Simulation summary

r2SCAN meta-GGA predicts that Ag3 Al1 S3 [P21/c, #14] has a hull distance of 41 meV atom⁻¹, an atomization energy per atom of 3.54 eV atom⁻¹ and a crystallographic density Dx of 5.19 g/cm^3.

r2SCAN with HSE06 band edges gives the H_i defect in β-Lu2Si2O7 (under the most favorable growth conditions for the defect) a defect formation energy at mid-gap of 1.26 eV.

r2SCAN+rVV10 predicts that Ag1 Cs1 S4 [P212121, #19] has a V/N of 26.9 Å³/atom.

r2SCAN+rVV10 predicts that a film of Ir(111) on Nb2AlC(0001) has a work of interfacial separation of 6.40 J/m^2, a minimum atom–atom distance between film and substrate of 2.51 Å and a contact potential difference of 0.814 eV.

r2SCAN+rVV10 gives F2 Mn1 S6 [C2/m, #12] (remark: not the ground state) a largest local spin magnetic moment μ_spin of 4.394 μB.

HSE06 + SOC predicts that As4 Be1 Mg1 Si2 [I-4, #82] has an intrinsic electrical conductivity divided by the relaxation time at 900 K of 0.00019 ×10¹⁸ per Ω m s.

r2SCAN meta-GGA predicts that MgPtZn [P-62m] has an interband ε2 at 0.5 eV of 77, an interband ε2 at 0.75 eV of 47, an interband ε2 at 1 eV of 37, an interband ε2 at 1.25 eV of 34, an interband ε2 at 1.5 eV of 24 and an interband ε2 at 2 eV of 13.

HISS predicts that As2 Ga2 In3 P3 [Imm2, #44] (+1% (001) biaxial strain) has a V/N of 24.3 Å³/atom.

r2SCAN meta-GGA predicts that Ba2 Cu1 O6 Po1 [Fm-3m, #225] (remark: metallic, and in good metals electrons carry most of the heat) has a B/G of 2.12, a speed of sound (longitudinal) of 5.27 km s⁻¹, a shear sound velocity of 2.83 km s⁻¹, a vm of 3.16 km s⁻¹, a Debye temperature of 390 K and a minimum lattice thermal conductivity of 1.0 W/m·K.

DFT-LDA gives Ag1 In1 Pt2 [P4/mmm, #123] a lowest zone-center optical phonon frequency (negative if imaginary) of 94.40 cm^-1.

r2SCAN+rVV10 shifted to the HSE06 gap predicts that Cs2ThBrCl5 [I4mm] has a direct-transition absorption onset at α = 1 × 10⁴ cm⁻¹ of 6.12 eV, a calculated absorption onset energy minus bandgap of 0.24 eV, a direct-transition absorption onset at α = 10 × 10⁴ cm⁻¹ of 6.21 eV, a direct optical absorption coefficient α at λ = 589 nm of 0.00 per μm and a photovoltaic efficiency limit of a 0.5 μm film from direct optical transitions of 0.0 %.

r2SCAN meta-GGA predicts that MnFeNi4GaSi [P4/mmm] (3 + 3 superlattice) (remark: doubtful: it relaxed to a cell whose proportions differ from the given one's by over 8%) has an enthalpy of formation of -0.36 eV atom⁻¹.

GGA-PBEsol predicts that Ca2 Cs1 Rb1 Sb2 [P4mm, #99] (same cell size and shape as CsRbCa2Bi2) (remark: without LO-TO splitting) has a top zone-centre optical mode of 186 cm^-1.

r2SCAN meta-GGA gives A15 V3Ge [Pm-3n] (+1.2% uniaxial strain along [110]) a calculated bandgap energy of 0.00 eV. Experiment gives unstrained V3Ge (A15, Pm-3n) a band gap of 0 eV (a metal, no gap).

r2SCAN meta-GGA gives Ac1 H1 Sn1 Zn1 [P3m1, #156] a 6d orbital population per Ac atom (occupied states) of 2.2, a barycentre of the filled part of the Ac 6d band referenced to the valence band edge Ev of -3.16 eV, a 5f orbital population per Ac atom (occupied states) of 0.5, a barycentre of the filled part of the Ac 5f band referenced to the valence band edge Ev of -3.00 eV, a 3d orbital population per Zn atom (occupied states) of 9.9 and a barycentre of the filled part of the Zn 3d band referenced to the valence band edge Ev of -7.76 eV.

HSE03 predicts that Cd1 Se4 Sn3 [P4/mmm, #123] (sheared by +1.5% between the [100] and [001] axes) has a calculated bandgap energy of 0.00 eV.

r2SCAN+rVV10 shifted to the HSE06 gap predicts that Br1 Cl1 H1 Na1 [Cm, #8] has a direct-transition absorption onset at α = 1 × 10⁴ cm⁻¹ of 5.91 eV, a calculated absorption onset energy minus bandgap of 0.09 eV, a direct-transition absorption onset at α = 10 × 10⁴ cm⁻¹ of 6.56 eV, a direct optical absorption coefficient α at λ = 589 nm of 0.00 per μm and a photovoltaic efficiency limit of a 0.5 μm film from direct optical transitions of 0.0 %.

r2SCAN meta-GGA predicts that a neutral O vacancy in scheelite-type SrMoO4 [I41/a] (O-rich) has an E_f (unrelaxed) of 5.57 eV and a change in total magnetic moment of 0.0 μB.

r2SCAN with HSE06 band edges predicts that C on O's site in two-layer pseudowollastonite (CaSiO3) [C2/c] (site 8f at 0.11 0.31 0.75, in the growth that favours it most) (remark: further charges may be stable) has a defect formation energy at mid-gap of 4.01 eV.

HSE06+BSE predicts that Nb2 O5 [C2/m, #12] (sheared by +1.5% between the [001] and [010] axes) has a binding energy Eb of the lowest-energy direct exciton of 0.665 eV, a lowest optically allowed excitonic transition energy of 3.597 eV and a BSE refractive index at 589 nm of 2.208. When unstrained Nb2 O5 (B, C2/c) is measured, the refractive index is 2.64 (at 632.8 nm).

r2SCAN meta-GGA predicts that Cd2SeTe [P3m1] has a V/N of 32.0 Å³/atom.

HSE06 hybrid DFT gives a (10-11) surface slab of Fe3 Ge1 Sn1 (about 8 Å thick, orientation given in the ordered crystal's axes, with cobalt in place of the outermost iron) a net spin moment of 1.51 μB per atom.

HSE06 hybrid DFT predicts that mobile electrons in Au1 Sm1 Sn1 [P63mc, #186] has a Seebeck coefficient at room temperature and a carrier concentration of 1e+18 cm⁻³ of -17 μV/K, a Seebeck coefficient at room temperature and a carrier concentration of 1e+19 cm⁻³ of -17 μV/K, a Seebeck coefficient at room temperature and a carrier concentration of 1e+20 cm⁻³ of -20 μV/K and a Seebeck coefficient at room temperature and a carrier concentration of 1e+21 cm⁻³ of -30 μV/K.

r2SCAN + SOC gives F6 Fe1 Rh1 [R-3, #148] a spin-only magnetisation of 0.60 T.